Simulation summary

NdMnGe (space group P4/nmm) by r2SCAN → E above hull 0.0 meV per atom, DOS at the Fermi level 0.08 per eV per atom, unenhanced Sommerfeld coefficient γ 0.57 mJ/(mol K²), ρ_calc 6.94 g cm⁻³, net magnetic moment excluding 4f moments 0.00 μB per formula unit
Sc3AlO (space group Pm-3m) by r2SCAN → E above hull 0.0 meV per atom, E_coh 5.27 eV/atom, DOS at the Fermi level 0.64 per eV per atom, unenhanced Sommerfeld coefficient γ 7.60 mJ/(mol K²), ρ_calc 3.54 g cm⁻³
Mn2BrCl4 (space group Fdd2) by r2SCAN+U+rVV10 → E above hull 126 meV per atom, DOS at the Fermi level 0.17 per eV per atom, unenhanced Sommerfeld coefficient γ 2.87 mJ/(mol K²), ρ_calc 3.28 g cm⁻³
V2Co3Zn2 (space group R-3m) by r2SCAN → E above hull 106 meV per atom, E_coh 3.83 eV/atom, DOS at the Fermi level 0.49 per eV per atom, unenhanced Sommerfeld coefficient γ 7.98 mJ/(mol K²), ρ_calc 7.76 g cm⁻³
La2RhCu3 (space group Pmm2) by r2SCAN → E above hull 41 meV per atom, E_coh 4.50 eV/atom, DOS at the Fermi level 0.64 per eV per atom, unenhanced Sommerfeld coefficient γ 9.00 mJ/(mol K²), ρ_calc 7.57 g cm⁻³
TaRh3Zn2 (space group P4/mmm) by r2SCAN → E above hull 77 meV per atom, E_coh 5.10 eV/atom, DOS at the Fermi level 0.29 per eV per atom, unenhanced Sommerfeld coefficient γ 4.08 mJ/(mol K²), ρ_calc 11.99 g cm⁻³, heat of formation with spin-orbit effects included -0.567 eV/atom
ScZr2Zn (space group I4/mmm) by r2SCAN → E above hull 37 meV per atom, E_coh 4.39 eV/atom, DOS at the Fermi level 0.75 per eV per atom, unenhanced Sommerfeld coefficient γ 7.04 mJ/(mol K²), ρ_calc 5.79 g cm⁻³
Y2AgAuO4 (space group P-6m2) by r2SCAN → vibrational entropy at 50 K 34.4 J/(mol K), vibrational entropy at 100 K 80.8 J/(mol K), vibrational entropy at 200 K 159.2 J/(mol K), vibrational entropy at 298 K 220.0 J/(mol K), vibrational entropy at 600 K 345.6 J/(mol K), vibrational entropy at 1000 K 444.8 J/(mol K)
ScRhIn5 (space group P4/mmm), -0.5% uniaxial strain along [100] by PBEsol+DMFT → γel 5.558 mJ/(mol K²)
B2 RuAl (space group Pm-3m) by PBEsol+DMFT → γel 4.536 mJ/(mol K²)
LaCuO3 (space group R-3c), +1% (0001) biaxial strain by PBEsol+DMFT → γel 3.790 mJ/(mol K²)
HfTeH2 (space group R3m) by PET-OMAD-S (machine-learned potential) → lowest zone-center optical phonon frequency (negative if imaginary) 148.1 cm⁻¹, average linear thermal expansion coefficient at 300 K 9.791 10⁻⁶/K, linear thermal expansion coefficient perpendicular to the c axis at 300 K 2.988 10⁻⁶/K, linear thermal expansivity along c at 300 K 23.40 10⁻⁶/K, overall Grueneisen parameter (T = 300 K) 1.502, Cp(300 K) 59.92 J/(mol K)